Calculated properties

formula; symmetry; functional; result
MnAuZn2; I4/mmm; r²SCAN; "cell volume V 119.4 Å³; number of formula units Z 2"
NdVO4; I41/amd; LAK; cell volume V (Z = 4) 355.2 Å³
L12 TiPd3; Pm-3m, #221; optPBE-vdW; "cell volume V 60.92 Å³; number of formula units Z 1"
Ta2Nb2Pt; Cm; GGA-PBEsol; cell volume V (10 atoms) 170.2 Å³
As1 Ga1 In1 P1; P1, #1; GGA-PBEsol; "cell volume V 604.1 Å³; number of formula units Z 6; volume per atom 25.17 Å³"
Cu4As6N12O; I-43m; GGA-PBEsol; "cell volume V 588.0 Å³; number of atoms in the cell 46"
LiTaTeO6; R3; r²SCAN; "cell volume V (hexagonal axes) 305.4 Å³; number of atoms in the cell 27; volume per atom 11.31 Å³"
Cd1 Cs1 Li1 O2; C2/m, #12; SevenNet-l3i5 (machine-learned potential); cell volume V (20 atoms) 368.9 Å³